Au | measured | Sommerfeld coefficient 0.689 mJ/(mol K²)
CeNiSn (zero field, C/T extrapolated linearly from 0.3-0.8 K to 0 K) | measured | Sommerfeld coefficient 57 mJ/(mol K²)
CrBe12 | measured | Sommerfeld coefficient 1.79 mJ/(mol K²)
UIr | measured | Sommerfeld coefficient 48.4 mJ/(mol K²)
NbN0.84 | measured | Sommerfeld coefficient 3.02 mJ/(mol K²)
CeCu3Al2 (1.6 K) | measured | Sommerfeld coefficient 540 mJ/(mol K²)
UPd2Al3 (normal state) | measured | Sommerfeld coefficient 150 mJ/(mol K²)
UBe13 (heavy fermion, low-temperature limit) | measured | Sommerfeld coefficient 1100 mJ/(mol K²)
Ti | measured | Sommerfeld coefficient 3.38 mJ/(mol K²)
Hf (normal state, critically selected value) | measured | Sommerfeld coefficient 2.16 mJ/(mol K²)
Sn (white (beta), from superconducting magnetic measurements) | measured | Sommerfeld coefficient 1.86 mJ/(mol K²)
CeAlCu2Zn2 (P6/mmm, CaCu5 type, extrapolated to 0 K; cp/T peaks near 0.4 K) | measured | Sommerfeld coefficient 1398 mJ/(mol K²)
Dy | measured | Sommerfeld coefficient 4.5 mJ/(mol K²)
Ti | measured | Sommerfeld coefficient 3.34 mJ/(mol K²)
CeNi2 (Laves, extrapolated from above 6.2 K anomaly) | measured | Sommerfeld coefficient 30 mJ/(mol K²)
Sr14Cu24O41 (linear specific heat term of an insulator, not from free carriers) | measured | Sommerfeld coefficient 100.3 mJ/(mol K²)
Ir (fcc) | measured | Sommerfeld coefficient 3.1 mJ/(mol K²)
YbCo2Zn20 | measured | Sommerfeld coefficient 7797 mJ/(mol K²)
Mn (cubic) | measured | Sommerfeld coefficient 14 mJ/(mol K²)
UPt3 (approximate; heavy-fermion state at low temperature) | measured | Sommerfeld coefficient 400 mJ/(mol K²)
TiB2 | measured | Sommerfeld coefficient 1.08 mJ/(mol K²)
UPd2Al3 (just above superconducting transition) | measured | Sommerfeld coefficient 150 mJ/(mol K²)
Sr(Cu0.96Zn0.04)2O3 (T-linear term from spin excitations, not conduction electrons) | measured | Sommerfeld coefficient 7.02 mJ/(mol K²)
V3Si (Pm-3n, A15, normal state extrapolated to 0 K) | measured | Sommerfeld coefficient 55.2 mJ/(mol K²)
Hf | measured | Sommerfeld coefficient 2.13 mJ/(mol K²)
SmOs4Sb12 | measured | Sommerfeld coefficient 819 mJ/(mol K²)
UPt2Ge2 (P4/nmm, CaBe2Ge2 type) | measured | Sommerfeld coefficient 14 mJ/(mol K²)
YbCu2Si2 (I4/mmm, ThCr2Si2 type, low temperature) | measured | Sommerfeld coefficient 150 mJ/(mol K²)
Nb2C (orthorhombic) | measured | Sommerfeld coefficient 0.84 mJ/(mol K²)
UNiGa (P-62m, ZrNiAl type, field-induced ferromagnetic state, above 1 T along c) | measured | Sommerfeld coefficient 48 mJ/(mol K²)
LaCu5 (polycrystal, Haucke compound) | measured | Sommerfeld coefficient 14.4 mJ/(mol K²)
V3Si (Pm-3n, A15) | measured | Sommerfeld coefficient 52.8 mJ/(mol K²)